When a Nd antisite on the Na site in NaNdTiO4 (P4/nmm) is calculated with DD-RSH-CAM (remark: further charges may be stable; The perfect crystal gains by a distortion that a defect or a carrier set off in another calculation, so it is probably unstable at 0 K, and these numbers are for the undistorted form; 4f levels left out), the transition level above valence band (+2/+1) is 5.07 eV. When a H interstitial defect in Ge3O4 (P4_2/mbc) is calculated with r²SCAN with HSE06 band edges, the transition level above valence band (+1/-1) is 1.92 eV and the transition level below conduction band (+1/-1) is 1.25 eV. When a Zn antisite on the S site in ordered Mg0.2Zn0.8S (P3m1) (Wyckoff position 1b at (1/3, 2/3, 0.82)) is calculated with r²SCAN with HSE06 band edges, the transition level above valence band (-1/-2) is 3.45 eV and the transition level below conduction band (-1/-2) is 0.00 eV. We ran HSE on F vacancy in Ba2TiOF6 (Cc) (site 4a at 0.32 0.46 0.05) (remark: further charges may be stable) and found that its transition level above valence band (+1/0) is 4.81 eV and its transition level below conduction band (+1/0) is 1.05 eV. When Gd at the Sr position in apatite-type SVAP (6h site at (0.01, 0.25, 0.25)) is calculated with r²SCAN with HSE06 band edges (remark: further charges may be stable; 4f levels left out), the transition level above valence band (+1/0) is 4.58 eV. When Te at the Bi position in Hf3Ni4Bi4 (I-42m) (Wyck. 4c, x/a = 0, y/b = 0.5, z/c = 0) is calculated with r²SCAN with HSE06 band edges (remark: further charges may be stable), the transition level above valence band (+1/0) is 0.55 eV and the transition level below conduction band (+1/0) is 0.01 eV. As measured, Si (Fd-3m) has a defect level below the conduction band of 0.045 eV (for N, donor, implanted nitrogen) and a defect level below the conduction band of 0.045 eV (for N, donor, electrical). When a substitutional N dopant in open-framework elemental silicon (Si24) (on the 8f position with (x, y, z) = (0, 0.03, 0.09)) is calculated with r²SCAN with HSE06 band edges, the transition level above valence band (+1/0) is 0.65 eV, the transition level below conduction band (+1/0) is 0.38 eV, the transition level above valence band (0/-1) is 0.69 eV and the transition level below conduction band (0/-1) is 0.34 eV. When N at the Se position in rock-salt lead(II) selenide is calculated with r²SCAN+rVV10 with HSE06 band edges, the transition level above valence band (0/-1) is 0.00 eV and the transition level below conduction band (0/-1) is 0.72 eV.